compound & space group & functional & result \\
\hline
hexagonal Ba$_{7}$I$_{2}$Cl$_{12}$ & P$\bar{6}$, No. 174 & r2SCAN+rVV10 & ⟨V$_{Bader}$⟩(Ba) 26.2 Å^3; ⟨V$_{Bader}$⟩(I) 51.6 Å^3; ⟨V$_{Bader}$⟩(Cl) 30.1 Å^3 \\
monoclinic Li$_{6}$Zr$_{2}$O$_{7}$ & C2/c, No. 15 & r²SCAN & ⟨V$_{Bader}$⟩(Li) 3.2 Å^3; ⟨V$_{Bader}$⟩(Zr) 9.9 Å^3; ⟨V$_{Bader}$⟩(O) 16.6 Å^3 \\
monoclinic Ag$_{4}$Zn$_{5}$Al$_{2}$ & P2/m, No. 10 & r²SCAN & ⟨V$_{Bader}$⟩(Ag) 19.3 Å^3; ⟨V$_{Bader}$⟩(Zn) 15.7 Å^3; ⟨V$_{Bader}$⟩(Al) 12.2 Å^3 \\
monoclinic La$_{4}$Ru$_{2}$Ag$_{3}$ & C2/c, No. 15 & r²SCAN & ⟨V$_{Bader}$⟩(La) 25.1 Å^3; ⟨V$_{Bader}$⟩(Ru) 24.8 Å^3; ⟨V$_{Bader}$⟩(Ag) 29.0 Å^3 \\
orthorhombic Cs$_{2}$NaAlP$_{2}$ & Ibam, No. 72 & r2SCAN+rVV10 & ⟨V$_{Bader}$⟩(Cs) 37.4 Å^3; ⟨V$_{Bader}$⟩(Na) 9.5 Å^3; ⟨V$_{Bader}$⟩(Al) 6.9 Å^3; ⟨V$_{Bader}$⟩(P) 39.6 Å^3 \\
hexagonal Sc$_{2}$Pd & P$\bar{6}$2m, No. 189 & r²SCAN & ⟨V$_{Bader}$⟩(Sc) 13.0 Å^3; ⟨V$_{Bader}$⟩(Pd) 36.1 Å^3 \\
cubic V$_{6}$PdAs & Pm$\bar{3}$, No. 200 & r²SCAN & ⟨V$_{Bader}$⟩(V) 11.5 Å^3; ⟨V$_{Bader}$⟩(Pd) 19.7 Å^3; ⟨V$_{Bader}$⟩(As) 19.1 Å^3 \\
CuZnGa & F-43m & r²SCAN & ⟨V$_{Bader}$⟩(Cu) 14.9 Å^3; ⟨V$_{Bader}$⟩(Zn) 14.8 Å^3; ⟨V$_{Bader}$⟩(Ga) 16.8 Å^3 \\
hexagonal Sc$_{6}$FeGe$_{2}$ & P$\bar{6}$2m, No. 189 & r²SCAN & ⟨V$_{Bader}$⟩(Sc) 13.3 Å^3; ⟨V$_{Bader}$⟩(Fe) 35.9 Å^3; ⟨V$_{Bader}$⟩(Ge) 33.7 Å^3 \\
orthorhombic CoGa$_{2}$TeO$_{8}$ & Cmmm, No. 65 & r2SCAN+U & ⟨V$_{Bader}$⟩(Co) 6.8 Å^3; ⟨V$_{Bader}$⟩(Ga) 6.8 Å^3; ⟨V$_{Bader}$⟩(Te) 8.5 Å^3; ⟨V$_{Bader}$⟩(O) 11.4 Å^3 \\
cubic Mg$_{4}$Rh$_{7}$As$_{6}$ & Im$\bar{3}$m, No. 229 & r²SCAN & ⟨V$_{Bader}$⟩(Mg) 5.7 Å^3; ⟨V$_{Bader}$⟩(Rh) 18.2 Å^3; ⟨V$_{Bader}$⟩(As) 19.0 Å^3 \\
Ti3MnPt12 & P4/mmm & r²SCAN & ⟨V$_{Bader}$⟩(Ti) 8.7 Å^3; ⟨V$_{Bader}$⟩(Mn) 9.9 Å^3; ⟨V$_{Bader}$⟩(Pt) 17.1 Å^3 \\
hexagonal BaBr2 & P-62m & r2SCAN+rVV10 & ⟨V$_{Bader}$⟩(Ba) 26.9 Å^3; ⟨V$_{Bader}$⟩(Br) 36.6 Å^3 \\
monoclinic V$_{3}$Rh$_{6}$Ga & P2$_{1}$/m, No. 11 & r²SCAN & ⟨V$_{Bader}$⟩(V) 9.4 Å^3; ⟨V$_{Bader}$⟩(Rh) 16.1 Å^3; ⟨V$_{Bader}$⟩(Ga) 10.9 Å^3 \\
tetragonal CdAu$_{2}$O$_{4}$ & I4$_{1}$/a, No. 88 & r²SCAN & ⟨V$_{Bader}$⟩(Cd) 14.2 Å^3; ⟨V$_{Bader}$⟩(Au) 15.1 Å^3; ⟨V$_{Bader}$⟩(O) 11.2 Å^3 \\
cubic TiCo$_{4}$Al & F$\bar{4}$3m, No. 216 & r²SCAN & ⟨V$_{Bader}$⟩(Ti) 10.0 Å^3; ⟨V$_{Bader}$⟩(Co) 13.5 Å^3; ⟨V$_{Bader}$⟩(Al) 9.3 Å^3 \\
monoclinic LaY$_{2}$Ni$_{4}$Al$_{2}$ & C2/m, No. 12 & r²SCAN & ⟨V$_{Bader}$⟩(La) 22.7 Å^3; ⟨V$_{Bader}$⟩(Y) 16.6 Å^3; ⟨V$_{Bader}$⟩(Ni) 21.1 Å^3; ⟨V$_{Bader}$⟩(Al) 13.6 Å^3 \\
monoclinic Li$_{4}$Ge$_{9}$O$_{20}$ & C2, No. 5 & r²SCAN & ⟨V$_{Bader}$⟩(Li) 3.5 Å^3; ⟨V$_{Bader}$⟩(Ge) 7.0 Å^3; ⟨V$_{Bader}$⟩(O) 14.6 Å^3 \\
monoclinic SrCaAg & C2/m, No. 12 & r²SCAN & ⟨V$_{Bader}$⟩(Sr) 28.0 Å^3; ⟨V$_{Bader}$⟩(Ca) 27.7 Å^3; ⟨V$_{Bader}$⟩(Ag) 46.7 Å^3 \\
MgAgAuGa & F-43m & r²SCAN & ⟨V$_{Bader}$⟩(Mg) 5.6 Å^3; ⟨V$_{Bader}$⟩(Ag) 20.4 Å^3; ⟨V$_{Bader}$⟩(Au) 25.9 Å^3; ⟨V$_{Bader}$⟩(Ga) 15.6 Å^3 \\
hexagonal Fe$_{7}$B$_{3}$ & P6$_{3}$mc, No. 186 & r²SCAN & ⟨V$_{Bader}$⟩(Fe) 10.0 Å^3; ⟨V$_{Bader}$⟩(B) 8.6 Å^3 \\
cubic MnRh$_{2}$Se$_{4}$ & Fd$\bar{3}$m, No. 227 & r²SCAN & ⟨V$_{Bader}$⟩(Mn) 15.9 Å^3; ⟨V$_{Bader}$⟩(Rh) 15.5 Å^3; ⟨V$_{Bader}$⟩(Se) 24.6 Å^3 \\
rhombohedral LaMgPtAu & R3m, No. 160 & r²SCAN & ⟨V$_{Bader}$⟩(La) 21.9 Å^3; ⟨V$_{Bader}$⟩(Mg) 6.6 Å^3; ⟨V$_{Bader}$⟩(Pt) 31.3 Å^3; ⟨V$_{Bader}$⟩(Au) 29.8 Å^3 \\
monoclinic SnN$_{2}$Te$_{2}$ & C2/m, No. 12 & r2SCAN+rVV10 & ⟨V$_{Bader}$⟩(Sn) 20.2 Å^3; ⟨V$_{Bader}$⟩(N) 19.9 Å^3; ⟨V$_{Bader}$⟩(Te) 42.9 Å^3 \\